orthorhombic Pb3SnMn2 in #42 (+2.4% equibiaxial strain in (001), other strain components zero) was studied in PBEsol, where its mean nearest-neighbor separation equals 2.901 angstrom, its distance from manganese to the closest atom in its first coordination shell equals 2.832 angstrom and its longest Mn bond length in the first coordination shell equals 2.965 angstrom.
orthorhombic ordered Sr0.5Ca0.5Ga2 in #71 was studied in r2SCAN, where its atomic volume equals 24 Å³ per atom.
a bilayer with HfSe2 on top of MoSi2N4 was studied in HSE06 with r2SCAN's spin-orbit shift, where its calculated band gap Eg of MoSi2N4 equals 2.396 eV and its calculated band gap Eg of HfSe2 equals 1.132 eV.
a matlockite-type BaHBr(001)/cubic Si(111) junction was studied in r2SCAN+rVV10, where its minimum interfacial distance equals 2.49 angstrom.
Within BEEF-vdW, stannite-type SnCoCu2S4 is found to have a heat of formation of -0.3 eV/atom.
Within HSE06, tetragonal PdNa2H4 in #139 is found to have a calculated Eg (direct) of 3.47 eV and a calculated electronic band gap Eg with SOC included of 3.44 eV.
Within PET-OMAD-S+D3(BJ) (machine-learned potential), monoclinic SnSr2Ba2GeS8 in #6 (remark: without LO-TO splitting) is found to have a highest Γ-point phonon frequency of 399 cm^-1.
Within r2SCAN, Hf2Ni2AlBi in I-42d is found to have a C11 of 249 GPa, a C12 of 73.5 GPa, a C13 of 69.7 GPa, a C33 of 243 GPa, a C44 of 74.8 GPa and a C66 of 74.7 GPa.
monoclinic CuYBaS3 in #11 was studied in HSE06, where its calculated Eg (direct) equals 1.70 eV and its calculated electronic band gap Eg with SOC included equals 1.69 eV.
Within r2SCAN, monoclinic Cr2MnSe4 in #12 (for T = 300 K) is found to have a median vg of heat-carrying phonons along the direction of lowest κ of 1.4 km/s and a median lifetime of heat-carrying phonons along the direction of lowest thermal conductivity of 10 ps.
The 193Ir Mössbauer spectrum of NiIr2 in Immm was studied in r2SCAN, where its chemical isomer shift of Ir relative to iridium metal equals 0.53 mm/s.
Within r2SCAN + spin-orbit coupling, electron transport in orthorhombic ordered Ba0.5Sr1.5Sn in #26 (remark: The undoped crystal's own electrons and holes change the coefficient by 10 μV/K or more up to 10¹⁸ per cm³ at 600 K and up to 10¹⁹ at 900 K, and the second set's often at heavier doping and lower temperature too. Those values hang on the gap, and on giving electrons and holes the same relaxation time. r2SCAN usually makes a gap too narrow) is found to have a S (900 K, doping 1e+18 cm⁻³) of -211 uV/K, a S (900 K, doping 1e+19 cm⁻³) of -270 uV/K, a S (900 K, doping 1e+20 cm⁻³) of -178 uV/K and a S (900 K, doping 1e+21 cm⁻³) of -88 uV/K.
BaAl2S4 in I422 was studied in r2SCAN+rVV10, where its distance to the convex hull equals 13 meV atom⁻¹, its cohesive energy equals 4.87 eV/atom and its volumetric mass density equals 3.01 g/cm^3.
Within r2SCAN+rVV10, a-Hf-La-O-N (cation ratio Hf:La = 59:41, N/(N+O) = 0.29) (remark: a learned potential made the glass) is found to have a minimum thermal conductivity at 300 K (Cahill-Pohl model) of 0.76 W/(m K), a high-T Cahill-Watson-Pohl minimum thermal conductivity of 0.82 W/(m K), a longitudinal sound velocity of 4.43 km/s and a shear sound velocity of 2.26 km/s.
Within r2SCAN, orthorhombic AuPdRhTi in #47 is found to have a Bader volume averaged over Ti sites of 9.5 Å3, a Bader volume averaged over Rh sites of 16.6 Å3, a Bader volume averaged over Pd sites of 15.9 Å3 and a Bader volume averaged over Au sites of 18.2 Å3.
Within r2SCAN, tetragonal Co3Fe2Mn in #123 is found to have a volumetric mass density of 8.27 g/cm^3, an energy relative to competing phases of 2 meV atom⁻¹, a cohesive energy of 4.67 eV/atom and a Fermi-level density of states of 0.14 per eV per atom.
Within r2SCAN, AcRuIrGe2 in I-4m2 is found to have an EFG Vzz (Ac) of -30.5 ×10²¹ V/m², an asymmetry parameter of the electric field gradient at Ac of 0.00 and an asymmetry parameter of the electric field gradient at Ru of 0.00.
Within r2SCAN, monoclinic Cr2GaNaO8 in #12 is found to have a compression modulus of 45 GPa.
rhombohedral Sc3LuLi4C2O4 in #160 was studied in r2SCAN, where its shear modulus G equals 104 GPa and its elastic modulus equals 248 GPa.
Within r2SCAN+rVV10, monoclinic Lu2O2ICl in #12 is found to have a distance to the convex hull of 27 meV atom⁻¹, a cohesive energy of 6.12 eV/atom, a volumetric mass density of 6.77 g/cm^3 and a spin-orbit-corrected formation energy per atom of -3.167 eV/atom.
orthorhombic MgTe in #36 was studied in HSE06, where its lattice parameter along the a axis equals 4.577 angstrom, its cell parameter along the b axis equals 7.926 angstrom, its length of lattice vector c equals 7.446 angstrom, its volumetric mass density equals 3.735 g/cm^3, its mean nearest-neighbor separation equals 2.798 angstrom and its average bond length from Te to its 4 closest atoms equals 2.799 angstrom. In experiments on MgTe (wurtzite, P63mc), the density is 3.85 g/cm³.
Within diffusion Monte Carlo on cohesion (with LDA's fixed nodes, against r2SCAN), tetragonal ordered MgTe0.8Se0.2 in #139 is found to have a DMC correction to E_coh of 0.02 eV/atom.
Within HSE06 + spin-orbit coupling, p-type carriers in monoclinic BaN6 in #11 is found to have a S (600 K, doping 1e+18 cm⁻³) of 785 uV/K, a S (600 K, doping 1e+19 cm⁻³) of 587 uV/K, a S (600 K, doping 1e+20 cm⁻³) of 390 uV/K and a S (600 K, doping 1e+21 cm⁻³) of 204 uV/K.
AgNi2IrO6 in R3 was studied in r2SCAN+U, where its N(EF) including spin-orbit coupling equals 0.42 per eV per atom.